Compound, Symmetry, Functional, Remark, Magnetic moment [μB/formula unit]
MgGe2As2S2, P-3m1, r2SCAN+rVV10, -, 0.00
BaFeTe3, P21/c, r2SCAN, -, 0.00
Yb2Zr3O8, C2/m, r2SCAN, -, 0.00
WSc6O12, No. 148, r2SCAN, -, 0.00
Co2Pu, No. 227, r2SCAN, -, 6.33
Cs2MoF5, P4/mmm, r2SCAN, not the ground state, 3.00
Pd6PaLi, No. 225, r2SCAN, -, 0.00
Cu2Cd3(PO4)4, P1, r2SCAN+U, -, 0.00
ZrTe4, No. 124, r2SCAN+rVV10, -, 0.00
AlGaBeLi2S5, No. 5, r2SCAN+rVV10, -, 0.00
TiPdGe, P-62m, r2SCAN, -, 0.00
Ba2PdP2, Immm, r2SCAN, -, 0.00